Computed values

Task: estimate the OFR2 result for B2 CoGa.
Answer: unit cell volume 22.70 Å³ and number of formula units Z 1

Task: estimate the MACE-MPA-0 (machine-learned potential) result for PdPtGeSi (space group Pm, #6).
Answer: cell volume (Z = 2) 126.2 Å³

Task: estimate the SevenNet-l3i5+D3(BJ) (machine-learned potential) result for C₁₂H₈O₄S₄ (space group C222₁, #20).
Answer: volume of the conventional unit cell (Z = 4) 1187 Å³ and volume per atom 10.60 Å³

Q: What does Stillinger-Weber (force field) give for Cd₂HgZnSe₄ (space group R3m, #160)?
A: The cell volume (hexagonal axes) is 634.1 Å³, the number of formula units Z is 3 and the volume per atom is 26.42 Å³.

Task: estimate the r²SCAN result for PbSr2RhO5 (space group Immm).
Answer: unit-cell volume (Z = 2) 265.2 Å³

Q: What does r²SCAN+rVV10 give for Na₃Si₂B₆ (space group P3̄m1, #164)?
A: The unit cell volume is 291.9 Å³ and the number of atoms in the cell is 22.

Task: estimate the SevenNet-l3i5 (machine-learned potential) result for Cr8B3C (space group P422).
Answer: unit-cell volume 112.0 Å³, number of atoms in the cell 12 and volume per atom 9.333 Å³

Q: What does r²SCAN+rVV10 give for MgInI₄ (space group P222, #16)?
A: The unit cell volume is 524.4 Å³ and the number of formula units Z is 2.

Task: estimate the HSE06 result for Pd₃P₂S₈ (space group P3̄m1, #164).
Answer: cell volume (Z = 1) 335.0 Å³

Q: What does HSE06 give for La2Ge2Se (space group R-3m)?
A: The volume of the unit cell (hexagonal axes, Z = 3) is 387.4 Å³.

Q: What does r²SCAN give for SrAcVTcO6 (space group C2/m)?
A: The volume of the unit cell (40 atoms) is 498.4 Å³.

Task: estimate the PET-OMat-S (machine-learned potential) result for Ca₂BO₃F (space group R3̄c, #167).
Answer: unit cell volume (hexagonal axes) 946.4 Å³ and number of atoms in the cell 42

Q: What does HSE06 give for Pb₄Zr₃TiO₁₂ (space group I4mm, #107)?
A: The cell volume V is 566.4 Å³, the number of atoms in the cell is 40 and the volume per atom is 14.16 Å³.

Task: estimate the PBEsol result for Y₃Al₂InN₆ (space group C2/m, #12).
Answer: unit cell volume 297.3 Å³ and number of atoms in the cell 24

Task: estimate the HSE06 result for Pb2CdO2Cl2 (space group C2/m).
Answer: unit cell volume 320.3 Å³ and number of atoms in the cell 14

Q: What does r²SCAN+U give for BaMgMnF7 (space group P21/c)?
A: The cell volume V is 522.4 Å³ and the number of atoms in the cell is 40.